Simulation summary

At the r²SCAN level, SrY$_2$GeN$_4$ (Cmcm) shows a mean Bader basin volume (Sr) of 17.4 Å³, a mean Bader basin volume (Y) of 12.9 Å³, a mean Bader basin volume (Ge) of 9.5 Å³ and a mean Bader basin volume (N) of 16.5 Å³.

According to r²SCAN, Pd$_3$GaSn$_2$ (Cmcm) has an absorption of a small sphere in water (400 to 700 nm) of 18 μm²/μm³ and an absorption of a small sphere in water (700 to 1350 nm) of 5.8 μm²/μm³.

At the r²SCAN level, PbFCl-type HoSF shows a rms displacement along one axis at 298 K (Ho) of 0.068 Å, a rms displacement along one axis at 298 K (S) of 0.072 Å and a rms displacement along one axis at 298 K (F) of 0.086 Å.

At the r²SCAN's bands fitted to HSE06's (with spin-orbit coupling) level, PbCuAsO$_4$ (P$\bar{1}$) shows a band gap of the bands used, in HSE06 with spin-orbit coupling of 3.05 eV.

According to HSE, an interstitial F atom in bixbyite indium oxide (Ia$\bar{3}$) (remark: F_i(+1) can rearrange into a lower defect; F_i can rearrange into a lower defect) has a transition level above valence band (+1/0) of 0.24 eV and a transition level below conduction band (+1/0) of 2.36 eV.

At the r²SCAN level, MnRh2Pt (P4/mmm) shows a nearest neighbours (Mn–Rh) of 2.71 Å and a nearest neighbours (Rh–Pt) of 2.71 Å.

At the PBE+U level, V$_2$In$_3$O$_9$ (P2$_1$) shows a lattice constant a of 5.238 Å, a lattice constant b of 5.371 Å, a lattice constant c of 12.72 Å and a β of the conventional cell of 95.80 °.

At the r²SCAN level, CsIF2 (P63/mmc) shows a distance to the next valence band of 0.00 eV.

According to DD-RSH-CAM, Nb on In's site in InNbO4 (P2/c) has a zero phonon line (hole capture at charge +1) of 4.10 eV, a relaxation energy (hole capture at charge +1) of 1.06 eV, a mean phonon energy (hole capture at charge +1) of 86 meV, a lower bound on the Huang Rhys factor (hole capture at charge +1) of 12.4, a classical barrier to nonradiative capture (hole capture at charge +1) of 2.17 eV and an emission peak if radiative (hole capture at charge +1) of 3.04 eV.

According to r²SCAN, Ba3Au3Zn8 (C2/m) has a colour CIELAB (L*) of 82, a colour CIELAB (a*) of 3, a colour CIELAB (b*) of 2 and a colour CIELAB (C*) of 3.

According to r²SCAN with HSE06 band edges, an interstitial C atom in cubic scandium oxide (Ia$\bar{3}$) (remark: further charges may be stable) has an emission width at 300 K (electron capture at charge +4) of 0.80 eV.

At the r²SCAN level, YHfSbO6 (P-31c) shows a calculated least direct gap of 4.38 eV and a calculated band gap with spin-orbit coupling of 4.37 eV.